First-principles data

Compound & Symmetry & Theory & Net moment per formula unit [μB] \\
\hline
CoF6Ni2 & P42/mnm, tetragonal & r²SCAN+U & 0.00 \\